Formula & Symmetry & Functional & Result \\
\hline
WAuNi$_{2}$ & I-4m2 & vdW-DF3-opt2 & unit cell volume (8 atoms) 106.9 Å³; volume per atom 13.36 Å³ \\
NiCu$_{2}$Al$_{4}$ & I4/mmm & DFT (PBEsol) & unit cell volume 192.7 Å³; number of atoms in the cell 14; volume per atom 13.76 Å³ \\